| compound | symmetry | system | experiment | theory | result |
|---|---|---|---|---|---|
| YLuBiO2 | Cmme | 2 + 2 superlattice | - | r2SCAN | density 8.540 g/cm³; mean distance to the nearest neighbour 2.440 Å; lattice constant a 5.417 Å; lattice constant b 13.36 Å; lattice constant c 10.86 Å; mean distance from Y to its 4 nearest neighbours 2.227 Å |
| Cs₂CdNp₂S₆ | C2/m | - | - | r²SCAN+rVV10 | nearest neighbours (Np–S) 2.70 Å; nearest neighbours (Cd–S) 2.76 Å; nearest neighbours (Cs–S) 3.47 Å |
| ordered Mg₀.₂Cd₀.₈Se | R3m | - | - | r²SCAN+rVV10 | mean on site force constant (Mg) 93 N/m; mean on site force constant (Cd) 92 N/m; mean on site force constant (Se) 116 N/m |
| Sr3Cr2HfO9 | C2 | - | - | r²SCAN+U | elastic constant (C11) 332 GPa; elastic constant (C12) 104 GPa; elastic constant (C13) 109 GPa; elastic constant (C22) 317 GPa; elastic constant (C23) 105 GPa; elastic constant (C33) 315 GPa |
| ZnGeAs2 | R3m | - | ZnGeAs2 (I-42d): density 5.26 g/cm³ (298 K, pycnometry) | r2SCAN | shear modulus 33.1 GPa; Young's modulus 84.9 GPa; Poisson ratio 0.28; density 5.25 g/cm³; hydrostatic bulk modulus 65.2 GPa; universal anisotropy index 0.55 |
| Mn₂(BO₃)F | Pnma | - | - | r²SCAN+U | shear modulus 41.0 GPa; Young's modulus 110 GPa; Poisson ratio 0.34; density 4.04 g/cm³; hydrostatic bulk modulus 117 GPa; universal anisotropy index 0.74 |
| Ta₂WC₂Si | I4mm | - | - | PBEsol | lowest optical phonon at the zone centre (negative if imaginary) 90.66 cm⁻¹ |
| YCuOS | Pmmn | - | - | r2SCAN | field gradient Vzz (Y) 4.26 ×10²¹ V/m²; field gradient's asymmetry (Y) 0.51; field gradient Vzz (Cu) 1.25 ×10²¹ V/m²; field gradient's asymmetry (Cu) 0.96; quadrupole coupling size (Cu) 6.63 MHz; highest NQR line (Cu) 3.79 MHz |
| L12 NbCo₃ | - | - | NbCo3 (phase not stated): formation enthalpy -14.1 kcal/mol (298 K) | MACE-MPA-0 (machine-learned potential) | formation energy -0.1 eV per atom |
| In₂Ga₂BAs₅ | I4̄m2 | - | - | r2SCAN | lowest optical phonon at the zone centre (negative if imaginary) 46.32 cm⁻¹ |
| Cs₂RbK₃H₆ | C2/m | - | - | r²SCAN+rVV10 | electron density of states mass 1.1 m_e; effective density of conduction states at 300 K 2.8e+19 per cm³; distance to the next conduction band 0.29 eV; hole mass 1.1 m_e; hole density of states mass 1.3 m_e; effective density of valence states at 300 K 3.9e+19 per cm³ |
| ordered YSc₀.₅Al₀.₅N₂ | Pmmm | - | - | r2SCAN | hole mass (harmonic mean over directions) 0.351 m_e |